Computed values

With r2SCAN, we obtain for Mg6Pd8BiAs (magnesium palladium bismuth arsenide) in #10 a unit cell volume of 261.3 Å³, a number of atoms in the cell of 16 and a volume per atom of 16.33 Å³.
With PBEsol+D3, we obtain for Mg4Se2I3Br in #8 a unit cell volume of 525.9 Å³ and a number of formula units Z of 2.
With rigid-ion Morse (force field), we obtain for Mg3ZnSi2O8 in #164 a unit cell volume of 149.4 Å³ and a number of formula units Z of 1.
With SevenNet-l3i5 (machine-learned potential), we obtain for TiCrN (titanium chromium nitride) in #129 a unit cell volume of 62.37 Å³ and a number of atoms in the cell of 6.
With r2SCAN, we obtain for YTi4N5 (yttrium titanium nitride) in #11 a unit cell volume (40 atoms) of 415.6 Å³.
Calculations on In2PSb in #156 with PBEsol yield a unit cell volume of 119.3 Å³ and a number of formula units Z of 1.
With MACE-MPA-0 (machine-learned potential), we obtain for Cs2KIrH6 (cesium potassium iridium hydride) in #225 a unit cell volume of 697.4 Å³ and a number of formula units Z of 4.
Calculations on the Ni-Ti-Sn compound Ni2TiSn in #225 with r2SCAN+rVV10 yield a unit cell volume (16 atoms) of 221.1 Å³.
Calculations on CsCdInTe3 (cesium cadmium indium telluride) in #15 with r2SCAN+rVV10 yield a unit cell volume of 3853 Å³ and a number of atoms in the cell of 96.
With PBE, we obtain for MoGeSi in I4mm a unit cell volume (6 atoms) of 86.78 Å³.
With PET-OMat-S (machine-learned potential), we obtain for CoNiSi4 (cobalt nickel silicide) in #166 a unit cell volume (hexagonal axes) of 233.1 Å³ and a number of atoms in the cell of 18.
Calculations on Ca7Ge2S6 in #166 with r2SCAN+rVV10 yield a unit cell volume (hexagonal axes, Z = 6) of 2066 Å³.
With r2SCAN+U+rVV10, we obtain for Al2TiBr8 (aluminum titanium bromide) in #15 a unit cell volume of 1342 Å³ and a number of formula units Z of 4.
With r2SCAN, we obtain for RbVMoO6 in Cc a unit cell volume of 532.8 Å³, a number of formula units Z of 4 and a volume per atom of 14.80 Å³.
With r2SCAN+rVV10, we obtain for CsKI2F4 in C2/c a unit cell volume of 810.2 Å³ and a number of atoms in the cell of 32.
Calculations on KPtAgH6 in P312 with r2SCAN yield a unit cell volume of 119.3 Å³ and a number of atoms in the cell of 9.
With HSE06, we obtain for the Mg-Cu-In compound MgCu4In in #216 a unit cell volume (Z = 4) of 353.2 Å³.
Calculations on CsKCr4As4 (cesium potassium chromium arsenide) in #12 with PET-OMat-S (machine-learned potential) yield a unit cell volume of 424.6 Å³ and a number of formula units Z of 2.
Calculations on the Fe-Pd-Cu-Pt compound Fe2Pd4CuPt in #65 with MACE-MPA-0 (machine-learned potential) yield a unit cell volume of 230.7 Å³, a number of atoms in the cell of 16 and a volume per atom of 14.42 Å³.
With r2SCAN, we obtain for Cu2InGaSe2S2 in Fmm2 a unit cell volume (32 atoms) of 685.5 Å³.
Calculations on PON in #145 with r2SCAN yield a unit cell volume (Z = 3) of 100.5 Å³.
With r2SCAN, we obtain for ScPtAs in F-43m a unit cell volume of 230.5 Å³ and a number of formula units Z of 4.
With rev-vdW-DF2, we obtain for 2H-WSe2 a unit cell volume of 125.8 Å³ and a number of formula units Z of 2.
With r2SCAN, we obtain for Gd2MnFeC4 (gadolinium manganese iron carbide) in #38 a unit cell volume (16 atoms) of 205.4 Å³.
Calculations on Ca5(BO3)3F in #8 with r2SCAN yield a unit cell volume (Z = 2) of 452.2 Å³ and a volume per atom of 12.56 Å³.
Calculations on Bi4CuGeIr7Te3Se8 in #146 with r2SCAN yield a unit cell volume (hexagonal axes) of 1504 Å³ and a number of formula units Z of 3.
Calculations on Y2Sc6SbAs7 in Imm2 with PBEsol yield a unit cell volume of 685.9 Å³ and a number of atoms in the cell of 32.
Calculations on In2CdF4 (indium cadmium fluoride) in #139 with rVV10 yield a unit cell volume (Z = 2) of 243.1 Å³.
Calculations on CdCr2S4 thiospinel with rVV10 yield a unit cell volume of 1111 Å³ and a number of atoms in the cell of 56.
Calculations on BaSnS2 in P21/c with PET-OMAD-S+D3(BJ) (machine-learned potential) yield a unit cell volume of 417.1 Å³, a number of atoms in the cell of 16 and a volume per atom of 26.07 Å³.
With r2SCAN, we obtain for MgTa2N3 (magnesium tantalum nitride) in #71 a unit cell volume (12 atoms) of 123.1 Å³.
Calculations on TlPu(SO4)2 in #12 with r2SCAN yield a unit cell volume (Z = 2) of 388.6 Å³.